Computed values

Calculations on Gd2Rh2Pd2P3 [I-4m2, tetragonal] with r2SCAN yield a maximum local moment m_max of 7.06 μ_B, a J_s of 1.05 T, a magnitude of the spin polarization at the Fermi level of 22 % and an energetic preference for ferromagnetism over the lowest-lying alternative ordering of 6 meV per magnetic atom.
Calculations on K2PtPb [Cmcm] with r2SCAN+rVV10 yield a maximum local moment m_max of 0.07 μ_B, a J_s of 0.04 T and a magnitude of the spin polarization at the Fermi level of 16 %.
Calculations on CeMgNi3Cu [R3m, rhombohedral] with r2SCAN (remark: the magnetic order is undecided) yield a maximum local moment m_max of 0.23 μ_B, a J_s of 0.04 T, a magnitude of the spin polarization at the Fermi level of 27 % and an energetic preference for ferromagnetism over the lowest-lying alternative ordering of 1.7 meV per magnetic atom.
With r2SCAN, we obtain for Li3Cu4NiO8 [C2/m, monoclinic] a maximum local moment m_max of 0.68 μ_B, a J_s of 0.18 T and a magnitude of the spin polarization at the Fermi level of 30 %.